Computed values

When an Al atom occupying a Zn lattice site in B4 ZnO is calculated with DFT-HSE06, the net magnetic moment of the defect with charge +1 is 0 μ_B.
We ran DFT-HSE06 on a defect pair of a N atom occupying an O lattice site and an Y atom occupying a La lattice site in hexagonal La2O3 (remark: the host may rearrange around N_O–Y_La(+2)) and found that its net magnetic moment of the defect with charge +2 is 1 μ_B.
We ran DFT-HSE06 on a defect pair of an Al atom occupying a Zn lattice site and an interstitial H atom in cubic ZnS and found that its net magnetic moment of the defect with charge +2 is 0 μ_B and its net magnetic moment of the defect with charge 0 is 0 μ_B.
We ran DFT-HSE06 on C on N's site next to C on N's site in h-BN (space group P63/mmc) and found that its net magnetic moment of the defect with charge +1 is 1 μ_B, its net magnetic moment of the defect with charge 0 is 2 μ_B, its net magnetic moment of the defect with charge -1 is 1 μ_B and its net magnetic moment of the defect with charge -2 is 0 μ_B.
When a defect pair of a Zn atom occupying a Ga lattice site and a Ga interstitial in hexagonal GaN is calculated with DFT-HSE06 (remark: Zn_Ga–Ga_i(0) has rearranged away from the named sites), the net magnetic moment of the defect with charge 0 is 0 μ_B.
We ran DFT-HSE06 on a defect pair of a Ba atom occupying a Hf lattice site and a Sn atom occupying a Hf lattice site in monoclinic HfO2 (remark: the host may rearrange around Ba_Hf–Sn_Hf(0)) and found that its net magnetic moment of the defect with charge 0 is 0 μ_B.
We ran DFT-HSE06 on a defect pair of an As substitutional and an interstitial C atom in diamond cubic Si and found that its net magnetic moment of the defect with charge +1 is 0 μ_B, its net magnetic moment of the defect with charge 0 is 1 μ_B and its net magnetic moment of the defect with charge -1 is 0 μ_B.
When Mg on Sc's site next to Mg on Sc's site in cubic Sc2O3 (space group Ia-3) is calculated with DFT-HSE06, the net magnetic moment of the defect with charge 0 is 0 μ_B and the net magnetic moment of the defect with charge -2 is 0 μ_B.
When a defect pair of a Hf atom occupying an In lattice site and a W atom occupying an In lattice site in bixbyite In2O3 is calculated with DFT-HSE06 (remark: Hf_In–W_In(+4) may not be converged), the net magnetic moment of the defect with charge +4 is 0 μ_B.
We ran DFT-HSE06 on Y on Zr's site in monoclinic ZrO2 (space group P21/c) (remark: the host may rearrange around Y_Zr(+1)) and found that its net magnetic moment of the defect with charge +1 is 2 μ_B.
We ran DFT-HSE06 on a defect pair of a N atom occupying an O lattice site and a Zn atom occupying a Ga lattice site in β-Ga2O3 (remark: N_O–Zn_Ga(+6) is lower with its parts further apart; N_O–Zn_Ga(+6) may not be converged) and found that its net magnetic moment of the defect with charge +6 is 0 μ_B.
When a Be atom occupying a Ga lattice site in zinc-blende GaAs (space group F-43m) is calculated with DFT-HSE06, the net magnetic moment of the defect with charge -1 is 0 μ_B.
We ran DFT-HSE06 on C on N's site next to Zn on Al's site in wurtzite AlN (space group P63mc) and found that its net magnetic moment of the defect with charge -1 is 1 μ_B and its net magnetic moment of the defect with charge -2 is 0 μ_B.
When a defect pair of a Sc atom occupying a Si lattice site and a C interstitial in 4H-SiC is calculated with DFT-HSE06 (remark: Sc_Si–C_i(+3) can rearrange into a lower defect; Sc_Si–C_i(+3) may not be converged), the net magnetic moment of the defect with charge +3 is 0 μ_B.
We ran DFT-HSE06 on an Al atom occupying a Si lattice site in sinoite (Si2N2O) and found that its net magnetic moment of the defect with charge +1 is 2 μ_B, its net magnetic moment of the defect with charge 0 is 1 μ_B and its net magnetic moment of the defect with charge -1 is 0 μ_B.
We ran DFT-HSE06 on a defect pair of a Li atom occupying a Mg lattice site and a N atom occupying an O lattice site in MgO (space group Fm-3m) and found that its net magnetic moment of the defect with charge +3 is 1 μ_B, its net magnetic moment of the defect with charge 0 is 2 μ_B, its net magnetic moment of the defect with charge -1 is 1 μ_B and its net magnetic moment of the defect with charge -2 is 0 μ_B.